Simulation summary

compound  space group  method  Ca quadrupolar coupling constant CQ (absolute value) [MHz]  highest-frequency Ca NQR line [MHz]
Ba8SrCa2  C2/m  r²SCAN  0.515  0.110